Calculated properties

DFT-LDA gives diamond-cubic germanium in #227 a unit cell volume (8 atoms) of 177.6 Å³ and a volume per atom of 22.21 Å³.
r2SCAN+SOC predicts that RuTiNbC in #187 has a unit-cell volume of 105.4 Å³ and a number of formula units Z of 2.
GGA-PBEsol predicts that tungsten trioxide (WO3) in #113 has a volume of the conventional unit cell (16 atoms) of 220.1 Å³.
r²SCAN predicts that AcYNa2F8 in #119 has a volume of the unit cell of 351.1 Å³ and a number of atoms in the cell of 24.
r²SCAN gives Al2CuAgO4 in #187 a unit cell volume (8 atoms) of 83.68 Å³.
MACE-MPA-0 (machine-learned potential) gives Ti3NO2 in #164 a cell volume of 58.80 Å³ and a number of atoms in the cell of 6.
HISS predicts that Mo13Ta3 in #221 has a cell volume V (Z = 1) of 251.5 Å³ and a volume per atom of 15.72 Å³.
DFT-LDA predicts that TiZrHf2O8 in #8 has a unit cell volume of 242.7 Å³ and a number of atoms in the cell of 24.
HSE gives L10 PtV a unit-cell volume (2 atoms) of 27.65 Å³ and a volume per atom of 13.82 Å³.
PET-OMAD-S (machine-learned potential) predicts that AlAgRuTa in #216 has a unit cell volume (Z = 4) of 246.6 Å³.
r2SCAN+U predicts that Cr5CoO9 in #147 has a unit-cell volume of 285.3 Å³ and a number of atoms in the cell of 30.
HSE predicts that germanium dioxide (GeO2) in #62 has a unit cell volume of 154.2 Å³ and a number of atoms in the cell of 12.
EAM (force field) predicts that Ni8CoFe3 in #47 has a unit-cell volume (12 atoms) of 133.4 Å³ and a volume per atom of 11.12 Å³.
AM05 gives Pt2Mo3Ta3 in #155 a volume of the conventional unit cell (hexagonal axes) of 383.6 Å³, a number of formula units Z of 3 and a volume per atom of 15.98 Å³.
GGA-PBEsol gives ZnY3 in #123 a unit cell volume of 105.9 Å³ and a number of atoms in the cell of 4.
r²SCAN predicts that CsSCN in Pnma has a unit cell volume (Z = 4) of 427.4 Å³ and a volume per atom of 26.71 Å³.
r2SCAN+rVV10 gives elpasolite dipotassium sodium hexafluoroaluminate a volume of the unit cell (Z = 4) of 518.4 Å³.
HSE gives Pt5Pd in P2/m a cell volume (6 atoms) of 90.37 Å³.
PET-OMat-S (machine-learned potential) predicts that Gd2Mg3Ca3 in #166 has a conventional cell volume (hexagonal axes) of 775.1 Å³ and a number of formula units Z of 3.
r2SCAN+rVV10 gives GaLa2SiBr2 in #156 a unit-cell volume of 168.4 Å³ and a number of formula units Z of 1.
GGA-PBEsol predicts that CuBiS2 in I-42d has a unit cell volume (Z = 4) of 377.0 Å³.
MS2 predicts that NbAuAl in P63/mmc has a unit-cell volume of 99.25 Å³ and a number of formula units Z of 2.
r2SCAN+rVV10 gives AlGaAs2 in #115 a unit-cell volume of 181.0 Å³, a number of atoms in the cell of 8 and a volume per atom of 22.62 Å³.
r²SCAN predicts that LaMg3 in #221 has a unit cell volume (Z = 1) of 112.6 Å³ and a volume per atom of 28.16 Å³.